Compound & Case & Functional & Remark & Result \\
\hline
Be/AlP (110) stack & - & r2SCAN with HSE06 band edges & this method failed a lab check: a barrier's change between two contacts on one III–V crystal; this method failed a lab check: a barrier's change between two nitrides or other such compounds on Si or Ge & n-SBH 0.55 eV; p-SBH 1.70 eV \\
Ge in place of Ga at the interface of Au(001) on β-Ga2O3(100) & 2.83×10¹⁴ per cm² & DFT-HSE06 & a lone dopant may differ; an idealized interface; the same calculation in r2SCAN failed its lab check on Si and Ge & Schottky barrier height for electrons, φ$_{Bn}$ 0.65 eV; hole barrier height 3.53 eV \\
Im-3m Fe(110) on P42/nmc HfO2(101), fit 3 & - & r2SCAN+rVV10 with HSE06 band edges & this method failed a lab check: a barrier's change between two metals on one substrate & n-SBH 2.16 eV; p-SBH 4.14 eV \\
Ni$_4$B$_3$/Ge (110) stack & - & r2SCAN with HSE06 band edges & this method failed its lab check & n-SBH 0.54 eV; p-SBH 0.11 eV \\
fcc Cu (111) on a tetragonal K$_2$UO$_4$ (001) substrate & - & r2SCAN+rVV10 with HSE06 band edges & this method failed a lab check: a barrier's change between two metals on one substrate & n-SBH 0.857 eV; p-SBH 2.43 eV \\
body-centered tetragonal In (001) on an orthorhombic LaOS (111) substrate & - & r2SCAN+rVV10 with HSE06 band edges & this method failed a lab check: a barrier's change between two metals on one substrate & n-SBH 1.34 eV; p-SBH 1.17 eV \\
trigonal Sb$_2$Te (0001) on a monoclinic ScAl$_3$N$_4$ (010) [wurtzite (11-20)] substrate & - & r2SCAN+rVV10 with HSE06 band edges & this method failed a lab check: a barrier's change between two metals on one substrate & n-SBH 2.72 eV; p-SBH 2.32 eV \\
TaN (10$\bar{1}$0) [P$\bar{6}$m2] on an orthorhombic PtF$_4$ (100) substrate & - & r2SCAN+rVV10 with HSE06 band edges & this method failed a lab check: a barrier's change between two metals on one substrate & n-SBH 1.08 eV; p-SBH 2.22 eV \\